Computed values

We ran SCAN on ordered Ca3Al0.5Ga1.5As4 (P1) (remark: doubtful: it includes the strain energy of another functional's geometry) and found that its E_mix (ref. Ca3Al2As4 and Ca3Ga2As4, both C2/c) is 0.074 meV/atom.